Simulation summary

According to r2SCAN, monoclinic TiSn9O20 in No. 12 (at a temperature of 600 K) has a κL ∥ a (within one 100 nm grain) of 8.2 W/m-K, a b-axis κph within one 100 nm crystallite of 7.6 W/m-K and an intragrain lattice thermal conductivity along c for a grain size of 100 nm of 7.1 W/m-K. According to r2SCAN, Ca3AlP3 in Pnma (at 300 K) has a κL ∥ a (within one 100 nm grain) of 1.6 W/m-K, a b-axis κph within one 100 nm crystallite of 4.1 W/m-K and an intragrain lattice thermal conductivity along c for a grain size of 100 nm of 1.8 W/m-K.